Calculated properties

## V₂ThCaO₈ in No. 82, temperature: 300
Boltzmann equation in r2SCAN+U results
mean lattice thermal conductivity in r2SCAN+U at 300 K: 4.07 W/(m K)
lattice thermal conductivity in its worst direction at 300 K by the Boltzmann equation in r2SCAN+U: 3.40 W/(m K)
ratio of the best direction's lattice thermal conductivity to the worst's at 300 K by the Boltzmann equation in r2SCAN+U: 1.29
mean width of the phonons, as a share of their frequency, in r2SCAN+U at 300 K: 2.0 %
share of the lattice thermal conductivity that is tunnelling between modes at 300 K by the Boltzmann equation in r2SCAN+U: 8.99 %

## Co3Mn7O11 in P21, temperature: 300
Boltzmann equation in r2SCAN+U results
remark: without scattering by spins
mean lattice thermal conductivity in r2SCAN+U at 300 K: 3.26 W/(m K)
lattice thermal conductivity in its worst direction at 300 K by the Boltzmann equation in r2SCAN+U: 2.76 W/(m K)
ratio of the best direction's lattice thermal conductivity to the worst's at 300 K by the Boltzmann equation in r2SCAN+U: 1.52